{"compound": "KNa3Pa2S6", "space_group": "C2/m, #12", "method": "r²SCAN", "size of the spin moment per protactinium atom with spin-orbit interaction included [μ_B]": 0.80}
{"compound": "PuPtGeH", "space_group": "P-6m2", "method": "r²SCAN", "size of the spin moment per plutonium atom with spin-orbit interaction included [μ_B]": 4.32}